Simulation summary

Au5ZnGa [Cmcm] was studied in r2SCAN, where its spin polarisation of the current, negative for the minority spin equals 0.00 %, its lowest plasma frequency of any direction equals 6.14 eV, its highest plasma frequency of any direction equals 7.05 eV, its resistivity times mean free path equals 12.6 10⁻¹⁶ Ω m², its resistivity times mean free path, along the best axis equals 10.7 10⁻¹⁶ Ω m² and its resistivity times mean free path, along the worst axis equals 13.9 10⁻¹⁶ Ω m².